Simulation summary

## amorphous SiSe (atomic ratio Si:Se = 24:76)
r2SCAN+rVV10 results
remark: a learned potential made the glass; its conductivities tend to be high
Cahill-Pohl minimum thermal conductivity at 300 K: 0.23 W/(m K)
Cahill-Pohl minimum thermal conductivity at high temperature: 0.24 W/(m K)
longitudinal speed of sound: 2.04 km/s
transverse speed of sound: 1.09 km/s